Crystal & Symmetry & System & Method & Remark & Result \\
\hline
Ti$_{4}$InC$_{2}$P & P$\bar{6}$m2 & - & hybrid DFT (HSE06) & - & density of states within about 0.2 eV of the Fermi energy 0.373 states/eV per atom \\
BiRuSe & P2$_{1}$/c & nitrogen substituting for selenium, in the growth that favours it most & r2SCAN with HSE06 band edges & - & formation energy in the +3 charge state with the Fermi level at the valence band maximum 3.26 eV; formation energy in the +2 charge state with the Fermi level at the valence band maximum 3.06 eV; formation energy in the +1 charge state with the Fermi level at the valence band maximum 2.98 eV; formation energy in the 0 charge state with the Fermi level at the valence band maximum 3.56 eV; formation energy in the -1 charge state with the Fermi level at the valence band maximum 4.21 eV \\
TaRh$_{2}$Ir$_{8}$ & C2/m & - & DFT (r2SCAN) & - & theoretical E$_{g}$ (with SOC) 0.00 eV \\
amorphous Ta$_{0.64}$Zr$_{0.22}$Si$_{0.14}$O$_{2.32}$ & - & - & r2SCAN+rVV10 & a learned potential made the glass & mass density 6.383 g/cm³; elastic modulus (E) 91.580 GPa; mean number of nearest neighbours around a cation 5.500; average bond distance 1.955 Å; formation energy E$_{f}$ -3.128 eV/atom \\
C$_{16}$H$_{13}$N$_{3}$S & P$\bar{1}$ & - & r2SCAN+rVV10 & - & K$_{0}$ 13 GPa \\
BaFePtP$_{2}$ & F222 & - & BLYP & - & net magnetization 0.00 μB per atom \\
Zn$_{2}$Fe$_{3}$Ge & R$\bar{3}$m & - & WC & - & net magnetization 0.97 μB per atom \\
Mo$_{5}$Ge$_{3}$C & P6$_{3}$/mcm & - & DFT (r2SCAN) & - & intraband plasma frequency 3.13 eV; Fermi-surface rms average of v$_{F}$ 2.90 ×10⁵ m/s; ρ$_{0}$ × λ 15.7 ×10⁻¹⁶ Ω m²; minimum plasma frequency 2.44 eV; largest principal plasma frequency 4.19 eV; product of resistivity and electron mean free path along the most favourable axis 9.45 ×10⁻¹⁶ Ω m² \\